Simulation summary

Compound; Symmetry; System; measured; Functional; Remark; Result
rhombohedral La₆MoO₁₂ (lanthanum molybdenum oxide); R-3, rhombohedral; Ce incorporated on the La sublattice (CeLa); -; r2SCAN with HSE06 band edges; further charges may be stable; "number of unpaired electrons per defect of charge +1 0.00; number of unpaired electrons per defect of charge 0 1"
rhombohedral Ge₂TeI₂; R-3m, rhombohedral; -; -; r2SCAN+rVV10; -; volume per atom 31.7 Å³/atom
tetragonal Y-Rh-Pt compound Y₃Rh₂Pt; P4/mmm, tetragonal; -; -; DFT (r2SCAN); -; "shear modulus μ 34.8 GPa; modulus of elasticity 95.1 GPa; Poisson's ratio (μ) 0.37; mass density 9.09 g/cc; K 118 GPa; elastic anisotropy (universal index) 0.10"
orthorhombic Fe₂B (diiron boride); Fddd, orthorhombic; -; Fe2B (I4/mcm): Young's modulus 284 GPa (298 K), Poisson's ratio 0.18, density 7.43 g/cm³, bulk modulus 164 GPa; DFT (r2SCAN); -; "shear modulus μ 134 GPa; modulus of elasticity 338 GPa; Poisson's ratio (μ) 0.26; mass density 7.39 g/cc; K 235 GPa; elastic anisotropy (universal index) 0.05"